Calculated properties

Within SCAN, cubic CdS in F4̄3m is found to have a unit-cell volume of 200.5 Å³ and a number of atoms in the cell of 8.
trigonal Nb1 S4 Si1 in P3̄m1 was studied in DFT-r2SCAN, where its unit-cell volume equals 118.6 Å³ and its number of formula units Z equals 1.